Simulation summary

| Compound | Symmetry | Method | Remark | Result |
|---|---|---|---|---|
| Sn2N2S | P63/mmc | r2SCAN | - | volume of the conventional unit cell 149.9 Å³; number of atoms in the cell 10 |
| chalcopyrite AgGaS2 | I-42d | PET-MAD-S 1.6 (machine-learned potential) | - | volume of the conventional unit cell 344.7 Å³; number of atoms in the cell 16 |
| monoclinic ordered CdS0.5Se0.5 | Cm | PBE | - | volume of the conventional unit cell 223.4 Å³; number of atoms in the cell 8; volume per atom 27.93 Å³ |
| monoclinic silver indium telluride AgInTe2 | P21 | PBEsol | - | volume of the conventional unit cell (16 atoms) 530.4 Å³ |
| hexagonal zirconium molybdenum nitride ZrMoN2 | P-6m2 | PBEsol | - | volume of the conventional unit cell 50.25 Å³; number of atoms in the cell 4 |
| monoclinic BiCsGeO4 | P21/m | r2SCAN | - | volume of the conventional unit cell 282.1 Å³; number of atoms in the cell 14 |
| Fe2PdPt5 | I4/mmm | PBEsol | not the ground state | volume of the conventional unit cell (Z = 2) 228.3 Å³; volume per atom 14.27 Å³ |
| tetragonal calcium indium silicide CaIn2Si2 | P4mm | PET-OMat-S (machine-learned potential) | - | volume of the conventional unit cell (Z = 1) 142.3 Å³ |